According to r2SCAN, with independent particles, AsGa4Sb3 (space group I-42m) (gap: own, wavelength: 365, period: 100, width: 30, height: 150) has a film's refractive index n at 365 nm of 4.06 and a film's extinction coefficient k at 365 nm of 2.02. According to r2SCAN+rVV10, La2FeAlO6 (space group I4/m) (remark: not the ground state) has a hole mass (harmonic mean over directions) of 1.539 m_e and a largest spin moment on one atom of 4.034 μB. At the r2SCAN+U and HSE06 level, CoFe4MgO8 (space group R3m) shows an elastic constant (C11) of 301 GPa, an elastic constant (C12) of 132 GPa, an elastic constant (C13) of 118 GPa, an elastic constant (C33) of 301 GPa, an elastic constant (C44) of 65.8 GPa and an elastic constant (C14) of 18.4 GPa. According to r2SCAN meta-GGA, a (1 1 2) slab of Au4Ba3Ga4 (space group Immm) has a work function of 3.0 eV. At the r2SCAN meta-GGA level, Ba2Mg6Sn3 (space group P-62m) shows a volume of 30 Å³ per atom. According to HSE06 + spin-orbit coupling, positive charge carriers (holes) in brownmillerite-type In2O5Sr2 has a Seebeck coefficient at 300 K (doping 1e+18 per cm³) of 530 μV/K, a Seebeck coefficient at 300 K (doping 1e+19 per cm³) of 332 μV/K, a Seebeck coefficient at 300 K (doping 1e+20 per cm³) of 136 μV/K and a Seebeck coefficient at 300 K (doping 1e+21 per cm³) of 17 μV/K. At the r2SCAN shifted to the HSE06 gap level, O4PaTi (space group P2/c) shows a refractive index at long wavelengths of 3.02, an electronic permittivity of 9.12, a birefringence at long wavelengths of 0.806, a birefringence at 589 nm of 1.264 and an onset of direct absorption at 1 per μm of 1.50 eV. At the r2SCAN shifted to the HSE06 gap level, BeNaO4P (space group I-4) shows an onset of direct absorption at 1 per μm of 8.84 eV, a calculated onset above band gap of 1.05 eV, an onset of direct absorption at 10 per μm of 9.33 eV, a direct absorption at 589 nm of 0.00 per μm and an efficiency of an ideal solar cell 0.5 μm thick by direct absorption of 0.0 %. At the r2SCAN+rVV10 level, In2SeTe (space group P-6m2) (T = 600 K) shows a median speed (heat carriers along the best direction) of 1.2 km/s and a median lifetime (heat carriers along the best direction) of 16 ps. According to DFT (PBEsol), AlRhF6 (space group R-3) (+1.5% uniaxial strain along [1-100]) has a lowest optical phonon at the zone centre (negative if imaginary) of 151.8 cm⁻¹, a mean electronic relative permittivity of 2.942 and a long-wavelength refractive index (mean over directions) of 1.715. According to r2SCAN with HSE06 band edges, a silver vacancy (V_Ag) in Ag2F6Se (space group P42/mnm) (at the chemical potential limit most favorable to the defect) (remark: further charges may be stable; By its imaginary polar vibration the perfect crystal would distort at 0 K, and these numbers are for the undistorted form; Its formation energy is below zero at every Fermi level, so either the crystal takes up this defect in bulk, or a competing phase that would limit it isn't listed) has a formation energy with Fermi level at valence band top (charge -1) of 0.56 eV. According to r2SCAN + spin-orbit coupling, Ni24Pt5 (space group I-43m) has a spin magnetisation of 0.68 T. At the r2SCAN+rVV10 with the gap of HSE06, with independent particles level, CdHg2SSe2 (space group Cmc21) shows a film's extinction coefficient k at 365 nm of 0.94 and a film's refractive index n at 365 nm of 2.94. According to DFT (PBEsol), BeS4Zn3 (space group P-4m2) (remark: without LO-TO splitting) has a top optical phonon of 562 cm⁻¹. According to r2SCAN meta-GGA, CaLa8S12 (space group Cc) has a calculated band gap of 0.0 eV. According to r2SCAN+rVV10, AgCuSnTe4Zn (space group I-4) has a shear modulus of 19.0 GPa, a Young's modulus of 50.6 GPa, a Poisson ratio of 0.33, a density of 6.03 g/cm³, a hydrostatic bulk modulus of 50.4 GPa and a universal anisotropy index of 0.83.